r2SCAN+rVV10 with HSE06 band edges gives an Al(110) (Fm-3m)/SiGe(110) (F-43m) stack (remark: this method failed a lab check: a barrier's change between two metals on one substrate) an electron barrier of 0.846 eV and a hole barrier of 0.162 eV. r2SCAN+rVV10 with HSE06 band edges gives a Ni2Si(100) (Pnma)/Cu2CdSiSe4(010) (Pmn2_1) stack (remark: this method failed a lab check: a barrier's change between two metals on one substrate) an electron barrier of 0.70 eV and a hole barrier of 0.88 eV. r2SCAN+rVV10 with HSE06 band edges predicts that a LuPd(110) (Pm-3m)/RbErO2(0001) (R-3m) stack (remark: this method failed a lab check: a barrier's change between two metals on one substrate; 4f levels left out) has an electron barrier of 4.42 eV and a hole barrier of 0.67 eV. r2SCAN with HSE06 band edges gives ReSi on an AlGaAs2(001) substrate (remark: this method failed its lab check) an electron barrier of 1.10 eV and a hole barrier of 0.64 eV. r2SCAN+rVV10 with HSE06 band edges predicts that a film of Rh(001) on HfO2(−111) (baddeleyite structure) has an electron barrier of 2.51 eV. r2SCAN with HSE06 band edges predicts that ScCu on Ge(111) (remark: this method failed its lab check) has an electron barrier of 0.18 eV and a hole barrier of 0.47 eV. r2SCAN+rVV10 with HSE06 band edges gives In(101) on Sc2O3(110) (bixbyite structure) an electron barrier of 1.83 eV. r2SCAN with HSE06 band edges gives CuSe2 on a ZnO(10-10) substrate (remark: this method failed its lab check) an electron barrier of 0.65 eV and a hole barrier of 1.85 eV. r2SCAN+rVV10 with HSE06 band edges gives a Ru(10-10) contact to 1L-InSe (remark: the sheet didn't stay whole; this method failed a lab check: a barrier's change between two contacts, against spectra) an electron barrier of 1.066 eV and a hole barrier of 1.346 eV. r2SCAN with HSE06 band edges gives HfSi2 on Si(001) (remark: this method failed a lab check: a barrier's change on adding atoms) an electron barrier of 0.312 eV and a hole barrier of 0.807 eV. When HfSi2 on Si is measured, the Schottky barrier for electrons is 0.53 eV (n-type, highest reported value). r2SCAN with HSE06 band edges gives Ir on a ZnTe(110) substrate (remark: this method failed a lab check: a barrier's change between two contacts on one III–V crystal; this method failed a lab check: a barrier's change between two nitrides or other such compounds on Si or Ge) an electron barrier of 1.36 eV and a hole barrier of 0.594 eV. r2SCAN+rVV10 with HSE06 band edges predicts that a V8N(110) (P4_2/mnm)/K3Sb(10-11) (P6_3/mmc) stack (remark: this method failed a lab check: a barrier's change between two metals on one substrate) has an electron barrier of -0.143 eV and a hole barrier of 1.01 eV. r2SCAN with HSE06 band edges predicts that NiZn on Ge(001) (remark: this method failed its lab check) has an electron barrier of 0.59 eV and a hole barrier of 0.07 eV. r2SCAN+rVV10 with HSE06 band edges predicts that a Pt(111) (Fm-3m)/TeO3(0001) (R-3c) stack (remark: this method failed a lab check: a barrier's change between two metals on one substrate) has an electron barrier of 0.321 eV and a hole barrier of 2.83 eV. r2SCAN+rVV10 with HSE06 band edges gives a MoP(10-11) (P-6m2)/Li2O(111) (Fm-3m) stack, fit 2 (remark: this method failed a lab check: a barrier's change between two metals on one substrate) an electron barrier of 3.39 eV and a hole barrier of 3.28 eV. r2SCAN+rVV10 with HSE06 band edges gives P63/mmc TaS2(0001) on P-3m1 HfSe2(0001) (remark: this method failed a lab check: a barrier's change between two metals on one substrate) an electron barrier of 0.976 eV and a hole barrier of 0.0227 eV. r2SCAN+rVV10 with HSE06 band edges gives I4/mmm MoSi2(101) on C2/m Al2O3(100) (remark: this method failed a lab check: a barrier's change between two metals on one substrate) an electron barrier of 3.46 eV and a hole barrier of 3.18 eV. r2SCAN with HSE06 band edges predicts that Y5Sn3 on a Si(100) substrate (remark: this method failed its lab check) has an electron barrier of 0.20 eV and a hole barrier of 0.92 eV. r2SCAN with HSE06 band edges gives ScSi on CdZnTe2(110) (remark: this method failed a lab check: a barrier's change between two contacts on one III–V crystal; this method failed a lab check: a barrier's change between two nitrides or other such compounds on Si or Ge) an electron barrier of 0.42 eV and a hole barrier of 1.06 eV. r2SCAN with HSE06 band edges predicts that ErGa2 on Ga2AsSb(110) (remark: this method failed its lab check; 4f levels left out) has an electron barrier of 0.07 eV and a hole barrier of 0.34 eV. r2SCAN with HSE06 band edges predicts that Re on an AlGaN2(10-10) substrate (remark: this method failed its lab check) has an electron barrier of 2.01 eV and a hole barrier of 2.18 eV. r2SCAN+rVV10 with HSE06 band edges gives a Mo(100) contact to 1L-GeSe (remark: the sheet didn't stay whole; this method failed a lab check: a barrier's change between two contacts, against spectra) an electron barrier of 1.10 eV and a hole barrier of 0.768 eV. r2SCAN with HSE06 band edges predicts that LaIr2 on an AlGaN2(10-10) substrate (remark: this method failed its lab check) has an electron barrier of 2.55 eV and a hole barrier of 1.63 eV. r2SCAN+rVV10 with HSE06 band edges gives a film of CuZn(110) on SiC(11−20) (4H structure) an electron barrier of 1.66 eV. r2SCAN+rVV10 with HSE06 band edges predicts that a NdTe(100) (Fm-3m)/CaO(100) (Fm-3m) stack (remark: this method failed a lab check: a barrier's change between two metals on one substrate; 4f levels left out) has an electron barrier of 1.33 eV and a hole barrier of 3.98 eV. r2SCAN+rVV10 with HSE06 band edges predicts that a film of Sn(100) on Ga2O3(01−12) (corundum structure) has an electron barrier of 0.94 eV. r2SCAN with HSE06 band edges predicts that MoSi2 on a c-BN(001) substrate (remark: this method failed its lab check) has an electron barrier of 2.97 eV and a hole barrier of 2.81 eV. r2SCAN+rVV10 with HSE06 band edges gives Sc(0001) on Ga2O3(100) (β-gallia structure) an electron barrier of -0.12 eV. r2SCAN+rVV10 with HSE06 band edges gives monolayer GeS on Ru(0001) (remark: the sheet didn't stay whole; this method failed a lab check: a barrier's change between two contacts, against spectra) an electron barrier of 0.790 eV and a hole barrier of 1.61 eV. r2SCAN with HSE06 band edges gives Rh3Se8 on a GaN(000-1) substrate (remark: this method failed its lab check) an electron barrier of 2.51 eV and a hole barrier of 0.64 eV. r2SCAN+rVV10 with HSE06 band edges predicts that a film of Ti(0001) on LiF(001) (rock salt structure) has an electron barrier of 4.57 eV. r2SCAN with HSE06 band edges gives In on an In2AsP(110) substrate (remark: this method failed a lab check: a barrier's change between two contacts on one III–V crystal; this method failed a lab check: a barrier's change between two nitrides or other such compounds on Si or Ge) an electron barrier of 0.103 eV and a hole barrier of 0.648 eV.